compound	symmetry	theory	remark	result
BSCl	P63mc, No. 186	HSE06+D3	-	calculated direct band gap 4.48 eV; density ρ 2.65 g/cm3; formation energy with respect to competing phases 37 meV/atom
C16H15NO	P1, No. 1	DFT-HSE06	-	calculated direct band gap 4.70 eV; calculated SOC-corrected band gap 4.65 eV
CaPbZn2F8	I-4, No. 82	DFT-HSE06	-	calculated direct band gap 6.55 eV; calculated SOC-corrected band gap 6.17 eV; calculated lowest direct bandgap including spin-orbit interaction 6.19 eV
Cs2SmYS4	P2/m, No. 10	DFT-HSE06	4f levels left out	calculated direct band gap 3.01 eV